Simulation summary

| formula | symmetry | method | remark | result |
|---|---|---|---|---|
| In3Cu2Ti3 | P-62m | SevenNet-l3i5 (machine-learned potential) | - | cell volume 142.5 Å³; number of atoms in the cell 8; volume per atom 17.82 Å³ |
| PbSnBa2O6 | P4/mmm | r2SCAN | - | cell volume V (10 atoms) 150.0 Å³; volume per atom 15.00 Å³ |
| BaAg2SiTe4 | I222 | r2SCAN | - | unit cell volume 521.9 Å³; number of formula units Z 2; volume per atom 32.62 Å³ |
| ScAuGe | F-43m | LDA | - | unit-cell volume (12 atoms) 231.5 Å³ |
| Sc2Mn2S5 | Cm | r2SCAN+rVV10 | - | unit cell volume 2871 Å³; number of atoms in the cell 144 |
| Nb2WMo2 | Fmm2 | PBE | - | conventional cell volume 334.1 Å³; number of formula units Z 4 |
| ScPSe2S2 | P-1 | r2SCAN+rVV10 | - | cell volume 279.2 Å³; number of atoms in the cell 12; volume per atom 23.27 Å³ |
| ordered MnFeIn0.5Ga1.5 | Fmmm | r2SCAN | not the ground state; doubtful | cell volume V (32 atoms) 466.1 Å³; volume per atom 14.56 Å³ |